Simulation summary

Within r2SCAN+U, MnPO$_{4}$ in C2/c, #15 (T/K = 600) is found to have a 100 × F$_{cubic}$/F$_{harmonic}$ at classical thermal displacements of 18, a Γ$_{4ph}$ as a percentage of Γ$_{total}$ for heat-carrying phonons of 15 and a coherences' conductivity κ$_{C}$ as a percentage of total lattice thermal conductivity of 12.

A dilute Co solute in Ba2Nb5O9 in P4/mmm was studied in r²SCAN (remark: it replaces Nb; with a chemical potential of -0.64 eV for the replaced atom), where its solution enthalpy referenced to the pure solute element equals 1.41 eV.

NiCa$_{3}$Ba in Pmn2$_{1}$, #31 was studied in r2SCAN+rVV10, where its cell volume per atom equals 38 Å³ per atom.

Mg$_{5}$Se$_{2}$Te$_{3}$ in I$\bar{4}$m2, #119 was studied in rMS-RPBEl, where its cell volume per atom equals 32 Å³ per atom.

Al$_{2}$AgBa in R$\bar{3}$m, #166 was studied in GGA-PBEsol (remark: doubtful), where its bare in-plane plasma frequency ω$_{p}$,ab equals 4.991 eV and its c-axis Drude plasma frequency equals 3.120 eV.

MgCaSi in Pnma, #62 was studied in r2SCAN with spin–orbit coupling (remark: The undoped crystal's own electrons and holes change the coefficient by 10 μV/K or more up to 10¹⁸ per cm³ at 300 K, up to 10¹⁹ at 600 K and up to 10²⁰ at 900 K, and the second set's often at heavier doping and lower temperature too. Those values, of which some even have their sign reversed, hang on the gap, and on giving electrons and holes the same relaxation time. r2SCAN usually makes a gap too narrow. HSE06 gives these bands a gap of 0.29 eV), where its undoped electrical conductivity over relaxation time along the c axis at 600 K equals 1.3 ×10¹⁸ per Ω m s and its undoped electrical conductivity over relaxation time along the c axis at 900 K equals 3.9 ×10¹⁸ per Ω m s.

Cu$_{2}$Pt$_{3}$Ti in Cmmm, #65 was studied in DFT-LDA, where its ΔE$_{f}$ equals -0.6 eV per atom.

barium yttrium cobalt oxide (BaYCo$_{2}$O$_{5}$) in P1 was studied in r2SCAN+U, where its theoretical dE_g^dir/d ln V equals 2.35 eV, its normalized volume derivative of the magnetic moment, (V/M)(dM/dV) equals 0.29 and its inverse volume compressibility equals 135 GPa.

The (101) surface of Ni3Si2 in P21/m (no spin) was studied in r²SCAN, where its specific surface energy equals 1.8 J/m².

Ba2AlUO6 in Fm-3m was studied in r2SCAN+U, where its largest local spin moment inside an integration sphere equals 0.89 μ_B.

Ti$_{2}$Ga$_{2}$O$_{7}$ in P2$_{1}$/c, #14 was studied in r²SCAN, where its ΔE$_{f}$ equals -2.7 eV per atom.

Pd substituting for Ni (next to 12 Ni) in CoNi7 in Fm-3m (1 in 28) was studied in DFT-LDA, where its electronic DOS in a window of about ±0.4 eV centered on the Fermi energy equals 1.420 states/eV per atom, its spin polarization near the Fermi level equals -64.62 %, its net spin magnetization integrated over the cell equals 24.02 μ_B and its maximum local spin moment equals 1.699 μ_B.

SnAg$_{4}$ in I4/m, #87 was studied in r²SCAN, where its Ag-4d N(E$_{F}$) per eV per Ag atom equals 0.045, its Sn-5s N(E$_{F}$) per eV per Sn atom equals 0.056 and its Sn-5p N(E$_{F}$) per eV per Sn atom equals 0.57.

Within r²SCAN, SnZn$_{5}$Ce$_{2}$ in Cmcm, #63 is found to have an Im ε$_{inter}$ at ħω = 3 eV of 16 and an Im ε$_{inter}$ at ħω = 5 eV of 8.4.

AlIn$_{3}$ in P4/mmm, #123 was studied in r²SCAN, where its unscreened Drude ħω_p equals 10.01 eV, its lowest volume plasmon energy E$_{p}$ equals 11.64 eV, its localised surface plasmon Q factor (−ε$_{1}$/ε$_{2}$) for 633 nm light equals 3.5, its solar absorptance of an opaque sample equals 8 %, its visible light transmittance of a 10 nm film equals 13 % and its hyperbolic bandwidth equals 0.00 eV.

ZnCo in R$\bar{3}$m, #166 was studied in r²SCAN, where its cell volume per atom equals 12 Å³ per atom.

LaYAu in Amm2 was studied in r²SCAN, where its plasma energy ħω_p equals 2.66 eV, its root-mean-square Fermi velocity equals 3.19 ×10⁵ m/s, its λ × ρ$_{0}$ equals 23.4 ×10⁻¹⁶ Ω m², its smallest principal plasma frequency equals 2.61 eV, its largest principal plasma frequency equals 2.71 eV and its ρλ product along the best axis equals 22.4 ×10⁻¹⁶ Ω m².

AlBeCdAgS$_{4}$ in I$\bar{4}$, #82 was studied in r2SCAN+rVV10, where its net spin moment equals 0.0 μB/atom.

Cr$_{\mathrm{i}}$ diffusion in zinc-blende CdTe (1+ charge state, unpaired electrons: 5) was studied in HSE (remark: The lowest form's or the saddle's largest moves, in the smaller cell and then in HSE06, add up to over 0.8 Å, so HSE06's value is less sure; this method missed its lab check), where its 3D migration barrier equals 0.23 eV.

Ta4SiC2 in P63/mmc was studied in r²SCAN, where its crystal density equals 13.44 g cm⁻³, its decomposition energy (negative if stable) equals 79 meV/atom, its crystal binding energy relative to isolated atoms equals 8.01 eV per atom and its total DOS at the Fermi energy equals 0.38 per eV per atom.

CeFe3(BO3)4 in R32 was studied in r2SCAN+U, where its Bader partial charge averaged over Ce sites equals 2.25 e, its Bader partial charge averaged over Fe sites equals 2.02 e, its Bader partial charge averaged over B sites equals 2.42 e and its Bader partial charge averaged over O sites equals -1.50 e.

Within GGA-PBEsol, Cu$_{3}$Ge in Pm$\bar{3}$m, #221 is found to have a minimum optical phonon frequency ω$_{min}$ at the Γ point (imaginary modes negative) of 136.7 cm⁻¹.

Within HSE, a neutral titanium-on-hafnium antisite in In$_{2}$Cu$_{2}$Ni$_{2}$TiHf in P$\bar{4}$m2, #115 (32-atom simulation cell, with respect to the elemental phases) (remark: doubtful: it includes the strain energy of another functional's geometry) is found to have a defect formation energy of 0.3 eV.

Within r²SCAN, ScY$_{3}$Si$_{2}$C in Immm, #71 is found to have a CIELAB lightness L* of 74, a redness (a*) of 1, a CIE b* of 6 and a chroma (C*$_{ab}$) of 6.